When electrons in SrGa2SiO6 (C2/c) is calculated with r2SCAN + spin-orbit coupling, the Seebeck coefficient α for a doping density of 1e+18/cm³ at 900 K is -531 μV/K, the Seebeck coefficient α for a doping density of 1e+19/cm³ at 900 K is -334 μV/K and the Seebeck coefficient α for a doping density of 1e+20/cm³ at 900 K is -153 μV/K.
We ran HSE06 + spin-orbit coupling on electron carriers in AlNaF4 (Cmcm, No. 63) and found that its Seebeck coefficient α for a doping density of 1e+18/cm³ at 900 K is -565 μV/K, its Seebeck coefficient α for a doping density of 1e+19/cm³ at 900 K is -368 μV/K and its Seebeck coefficient α for a doping density of 1e+20/cm³ at 900 K is -181 μV/K.
When holes in BiInO3 (Pnma) is calculated with r2SCAN + spin-orbit coupling, the Seebeck coefficient α for a doping density of 1e+18/cm³ at 900 K is 820 μV/K, the Seebeck coefficient α for a doping density of 1e+19/cm³ at 900 K is 622 μV/K, the Seebeck coefficient α for a doping density of 1e+20/cm³ at 900 K is 424 μV/K and the Seebeck coefficient α for a doping density of 1e+21/cm³ at 900 K is 227 μV/K.
We ran r2SCAN + spin-orbit coupling on hole carriers in Ga2Ca2GeO7 (P21, No. 4) (remark: The holes are so heavy that they may hop rather than move in bands, which the calculation assumes) and found that its Seebeck coefficient α for a doping density of 1e+18/cm³ at 900 K is 837 μV/K, its Seebeck coefficient α for a doping density of 1e+19/cm³ at 900 K is 639 μV/K, its Seebeck coefficient α for a doping density of 1e+20/cm³ at 900 K is 440 μV/K and its Seebeck coefficient α for a doping density of 1e+21/cm³ at 900 K is 245 μV/K.
When electrons in NaNdSe2 (R-3m) is calculated with r2SCAN + spin-orbit coupling, the Seebeck coefficient α for a doping density of 1e+18/cm³ at 900 K is -668 μV/K, the Seebeck coefficient α for a doping density of 1e+19/cm³ at 900 K is -470 μV/K, the Seebeck coefficient α for a doping density of 1e+20/cm³ at 900 K is -276 μV/K and the Seebeck coefficient α for a doping density of 1e+21/cm³ at 900 K is -112 μV/K.
When electron carriers in beta-PbO2 (P42/mnm, No. 136) is calculated with r2SCAN + spin-orbit coupling (remark: The undoped crystal's own electrons and holes change the coefficient by 10 μV/K or more up to 10²⁰ per cm³ at 300 K, up to 10²⁰ at 600 K and up to 10²⁰ at 900 K, and the second set's often at heavier doping and lower temperature too. Those values hang on the overlap, and on giving electrons and holes the same relaxation time. r2SCAN can close a real gap. HSE06 gives these bands a gap of 0.07 eV), the Seebeck coefficient α for a doping density of 1e+18/cm³ at 900 K is -20 μV/K, the Seebeck coefficient α for a doping density of 1e+19/cm³ at 900 K is -21 μV/K and the Seebeck coefficient α for a doping density of 1e+20/cm³ at 900 K is -33 μV/K.
We ran HSE06 + spin-orbit coupling on hole carriers in InAsS (P21/m, No. 11) and found that its Seebeck coefficient α for a doping density of 1e+20/cm³ at 900 K is 36 μV/K.
When hole carriers in GeAs2 (Pbam, No. 55) is calculated with r2SCAN + spin-orbit coupling (remark: The undoped crystal's own electrons and holes change the coefficient by 10 μV/K or more up to 10¹⁸ per cm³ at 900 K, and the second set's often at heavier doping and lower temperature too. Those values hang on the gap, and on giving electrons and holes the same relaxation time. r2SCAN usually makes a gap too narrow. HSE06 gives these bands a gap of 1.24 eV), the Seebeck coefficient α for a doping density of 1e+18/cm³ at 900 K is 470 μV/K, the Seebeck coefficient α for a doping density of 1e+19/cm³ at 900 K is 459 μV/K, the Seebeck coefficient α for a doping density of 1e+20/cm³ at 900 K is 266 μV/K and the Seebeck coefficient α for a doping density of 1e+21/cm³ at 900 K is 83 μV/K.
We ran r2SCAN + spin-orbit coupling on electron carriers in β-Na2S2 and found that its Seebeck coefficient α for a doping density of 1e+18/cm³ at 900 K is -578 μV/K, its Seebeck coefficient α for a doping density of 1e+19/cm³ at 900 K is -381 μV/K and its Seebeck coefficient α for a doping density of 1e+20/cm³ at 900 K is -197 μV/K.
We ran HSE06 + spin-orbit coupling on electron carriers in InScS3 (Cmc21, No. 36) and found that its Seebeck coefficient α for a doping density of 1e+18/cm³ at 900 K is -749 μV/K, its Seebeck coefficient α for a doping density of 1e+19/cm³ at 900 K is -551 μV/K, its Seebeck coefficient α for a doping density of 1e+20/cm³ at 900 K is -354 μV/K and its Seebeck coefficient α for a doping density of 1e+21/cm³ at 900 K is -162 μV/K.
We ran HSE06 + spin-orbit coupling on electron carriers in MoZrO5 (C2/c, No. 15) and found that its Seebeck coefficient α for a doping density of 1e+18/cm³ at 900 K is -703 μV/K, its Seebeck coefficient α for a doping density of 1e+19/cm³ at 900 K is -505 μV/K, its Seebeck coefficient α for a doping density of 1e+20/cm³ at 900 K is -310 μV/K and its Seebeck coefficient α for a doping density of 1e+21/cm³ at 900 K is -134 μV/K.
When electron carriers in BiIrP (P21/c, No. 14) is calculated with HSE06 + spin-orbit coupling, the Seebeck coefficient α for a doping density of 1e+18/cm³ at 900 K is 10 μV/K, the Seebeck coefficient α for a doping density of 1e+19/cm³ at 900 K is -156 μV/K, the Seebeck coefficient α for a doping density of 1e+20/cm³ at 900 K is -228 μV/K and the Seebeck coefficient α for a doping density of 1e+21/cm³ at 900 K is -104 μV/K.